DFT results

compound; symmetry; method; remark; result; observed
BiCuF5; C2/c; DFT-HSE06; -; "ε_∞ 2.62; refraction index 1.62; optical birefringence 0.104; reflectance in the transparent region below the gap 0.056; optical polarizability 9.05 Å³ per formula unit"; -
barium molybdenum oxide Ba3Mo2O8; C2, monoclinic; r²SCAN+U and HSE06; -; "ε_∞ 3.75; ionic dielectric constant ε_ion 15.9; refraction index 1.94; optical birefringence 0.018; reflectance in the transparent region below the gap 0.102; optical polarizability 25.1 Å³ per formula unit"; -
C12H24Br2CaN6O7; C2, monoclinic; DFT-HSE06; -; "ε_∞ 2.53; refraction index 1.59; optical birefringence 0.107; reflectance in the transparent region below the gap 0.052; optical polarizability 41.5 Å³ per formula unit"; -
silver nickel gallium fluoride AgNi2GaF8; Cmmm, orthorhombic; DFT-HSE06; -; "ε_∞ 2.43; refraction index 1.56; optical birefringence 0.043; reflectance in the transparent region below the gap 0.048; optical polarizability 11.3 Å³ per formula unit"; -
ZnAg2SiTe4; I-42m, tetragonal; r²SCAN and r²SCAN+rVV10; -; "ε_∞ 9.73; ionic dielectric constant ε_ion 2.19; refraction index 3.12; optical birefringence 0.063; reflectance in the transparent region below the gap 0.265; optical polarizability 41.8 Å³ per formula unit"; -
MgNiO3; R-3; DFT-HSE06; -; "ε_∞ 6.07; refraction index 2.46; optical birefringence 0.448; reflectance in the transparent region below the gap 0.179; optical polarizability 6.97 Å³ per formula unit"; -
AgCu2PS4; I-42m; DFT-r2SCAN; -; "ε_∞ 8.01; ionic dielectric constant ε_ion 1.96; refraction index 2.83; optical birefringence 0.003; reflectance in the transparent region below the gap 0.228; optical polarizability 24.6 Å³ per formula unit"; -
CsHSO4 (cesium bisulfate); P21/c, monoclinic; DFT-r2SCAN; -; "ε_∞ 2.27; ionic dielectric constant ε_ion 3.73; refraction index 1.51; optical birefringence 0.034; reflectance in the transparent region below the gap 0.041; optical polarizability 8.17 Å³ per formula unit"; -
MgHg2Se2S; Cmc21; DFT-HSE06; -; "ε_∞ 6.59; refraction index 2.57; optical birefringence 0.015; reflectance in the transparent region below the gap 0.193; optical polarizability 24.9 Å³ per formula unit"; -
SrGe3S4; Pm, monoclinic; DFT-HSE06; -; "ε_∞ 9.14; refraction index 3.02; optical birefringence 0.391; reflectance in the transparent region below the gap 0.253; optical polarizability 31.3 Å³ per formula unit"; -
LuBiO4; I41/a; DFT-HSE06; -; "ε_∞ 5.10; refraction index 2.26; optical birefringence 0.094; reflectance in the transparent region below the gap 0.149; optical polarizability 10.5 Å³ per formula unit"; -
silver bismuth molybdenum oxide AgBiMo2O8; I-4m2, tetragonal; DFT-r2SCAN; has imaginary modes; "ε_∞ 4.52; refraction index 2.13; optical birefringence 0.195; reflectance in the transparent region below the gap 0.130; optical polarizability 23.8 Å³ per formula unit; highest polar LO phonon frequency 911 cm^-1"; -
BaCu2(AsO4)2; P21/c; r²SCAN and HSE06; -; "ε_∞ 3.22; ionic dielectric constant ε_ion 7.32; refraction index 1.80; optical birefringence 0.028; reflectance in the transparent region below the gap 0.081; optical polarizability 18.5 Å³ per formula unit"; -
AlYCO; P63mc, hexagonal; DFT-HSE06; -; "ε_∞ 6.31; refraction index 2.51; optical birefringence 0.311; reflectance in the transparent region below the gap 0.185; optical polarizability 8.16 Å³ per formula unit"; -
magnesium gold indium sulfide Mg2AuInS4; I-42m, tetragonal; DFT-HSE06; -; "ε_∞ 5.20; refraction index 2.28; optical birefringence 0.083; reflectance in the transparent region below the gap 0.152; optical polarizability 26.0 Å³ per formula unit"; -
strontium lanthanum niobium nitride Sr2LaNbN4; Pmn21, orthorhombic; DFT-r2SCAN; -; "ε_∞ 5.54; ionic dielectric constant ε_ion 8.73; refraction index 2.35; optical birefringence 0.151; reflectance in the transparent region below the gap 0.163; optical polarizability 22.4 Å³ per formula unit"; -
Tl3VS4; I-43m; r²SCAN and r²SCAN+rVV10; -; "ε_∞ 7.44; ionic dielectric constant ε_ion 11.9; refraction index 2.73; optical birefringence 0.000; reflectance in the transparent region below the gap 0.215; optical polarizability 34.4 Å³ per formula unit"; -
copper indium oxide Cu2In2O5; Pna21, orthorhombic; r²SCAN and HSE06; -; "ε_∞ 4.38; ionic dielectric constant ε_ion 5.71; refraction index 2.09; optical birefringence 0.118; reflectance in the transparent region below the gap 0.125; optical polarizability 13.6 Å³ per formula unit"; -
Sr2ScGaO5; Ima2; DFT-HSE06; -; "ε_∞ 3.46; refraction index 1.86; optical birefringence 0.029; reflectance in the transparent region below the gap 0.090; optical polarizability 13.7 Å³ per formula unit"; -
nickel vanadium oxide NiVO3; P-1, triclinic; DFT-HSE06; -; "ε_∞ 5.72; refraction index 2.39; optical birefringence 0.249; reflectance in the transparent region below the gap 0.168; optical polarizability 7.17 Å³ per formula unit"; -
zinc blende gallium antimonide; F-43m, cubic; DFT-HSE06; -; "ε_∞ 13.7; refraction index 3.70; optical birefringence 0.000; reflectance in the transparent region below the gap 0.330; optical polarizability 11.0 Å³ per formula unit"; electronic permittivity 14.44 (300 K, reflectance and oscillator fit), refractive index 3.8 (at 10600 nm, 298 K)
NiSr2TeO6; Fm-3m, cubic; DFT-HSE06; -; "ε_∞ 3.78; refraction index 1.94; optical birefringence 0.000; reflectance in the transparent region below the gap 0.103; optical polarizability 14.2 Å³ per formula unit"; -
strontium aluminum fluoride Sr5Al2F16; Ccce, orthorhombic; DFT-HSE06; -; "ε_∞ 2.04; refraction index 1.43; optical birefringence 0.009; reflectance in the transparent region below the gap 0.031; optical polarizability 20.2 Å³ per formula unit"; -
silver copper iron fluoride AgCuFeF6; C2/c, monoclinic; r²SCAN+U and HSE06; -; "ε_∞ 2.51; ionic dielectric constant ε_ion 4.52; refraction index 1.58; optical birefringence 0.076; reflectance in the transparent region below the gap 0.051; optical polarizability 9.92 Å³ per formula unit"; -